Computed values

Within r2SCAN, GdAgTe2 (space group P-421m, No. 113) (gap: HSE06, wavelength: 589, thickness: 500) is found to have a calculated Kane energy E_P of the lowest direct interband transition of 0.00 eV.

Within r2SCAN, silver gallium telluride(100) (space group P21/c, No. 14) (7.6 Å slab) is found to have a surface ionisation energy of 5.26 eV.